Computed values

When BaSr3Ge2 (Pmc21) (at a temperature of 300 K) is calculated with DFT (r2SCAN), the a-axis lattice thermal conductivity is 0.92 W m⁻¹ K⁻¹, the lattice contribution to the b-axis thermal conductivity is 0.91 W m⁻¹ K⁻¹ and the c-axis phonon thermal conductivity kph is 0.82 W m⁻¹ K⁻¹. When MnGeBr4 (C2/m) is calculated with r2SCAN+rVV10 (remark: the magnetic order is undecided), the maximum local magnetic moment is 4.51 μB, the magnetisation μ0M is 0.35 T and the energy change from FM to the most stable non-FM ordering is -2 meV per magnetic atom. We ran DFT (r2SCAN) on Sr2LaAu6 (P6/mmm) and found that its reflectivity (450 nm) is 36 %, its reflectivity (550 nm) is 48 %, its reflectivity (633 nm) is 45 % and its reflectivity (650 nm) is 45 %. When DyAl3 (Pm-3m) is calculated with DFT (r2SCAN), the Drude plasma frequency is 6.13 eV, the vF,rms is 10.3 ×10⁵ m/s and the electrical resistivity times electron MFP is 14.1 ×10⁻¹⁶ Ω m². We ran DFT (PBEsol) on HfV2O4 (Imma) and found that its volume per atom is 10 A^3/atom. We ran r2SCAN with HSE06's shift on amorphous B0.38Y0.34Si0.28O0.786N0.569 (remark: a learned potential made the glass) and found that its calculated optical band gap Eg from the Tauc plot is 4.520 eV and its RI at 633 nm is 1.925. We ran r2SCAN+rVV10 on CoSiTe4 (P21) and found that its volume per atom is 26 A^3/atom. We ran DFT (r2SCAN) on YbPdAl2 (Cmcm) and found that its unscreened Drude plasma frequency ħω_p is 4.12 eV, its smallest principal Drude plasma energy ħω_p is 3.90 eV, its energy of the lowest-lying plasmon is 14.87 eV, its −ε1/ε2 at 633 nm is 0.29, its solar absorptance of an opaque sample is 38 % and its T_vis of a 10 nm film is 30 %. We ran DFT (r2SCAN) on SrYSi4N7 (P63mc) (remark: has imaginary modes) and found that its high-frequency dielectric constant is 4.71, its real part of the refractive index is 2.17, its birefringence δ is 0.002, its sub-gap reflectivity R is 0.136, its electronic polarizability volume is 20.3 Å³ per formula unit and its highest polar LO phonon frequency is 1074 cm^-1. When Sr2Au4Zn5 (Fmmm) is calculated with DFT (r2SCAN), the real part of the dielectric constant at a wavelength of 633 nm is -9.4 and the imaginary relative permittivity (2nk) at 633 nm is 13. When Gd2NCl3 (Pbcn) is calculated with DFT (r2SCAN), the Vzz(Gd) is 17.3 ×10²¹ V/m², the ηQ(Gd) is 0.59, the size of the Gd NMR quadrupolar coupling CQ is 530 MHz, the max. NQR freq. (Gd) is 280 MHz, the Vzz(N) is -0.83 ×10²¹ V/m² and the ηQ(N) is 0.36. We ran r2SCAN+rVV10 on Na2YScTe4 (P2/m) and found that its number of 4d electrons per yttrium atom in filled states is 1.9, its number of 3d electrons per scandium atom in filled states is 1.6, its centroid of the occupied Sc 3d PDOS (E_VBM = 0) is -2.10 eV, its number of 5s electrons per tellurium atom in filled states is 1.8, its centroid of the occupied Te 5s PDOS (E_VBM = 0) is -10.47 eV and its number of 5p electrons per tellurium atom in filled states is 4.8.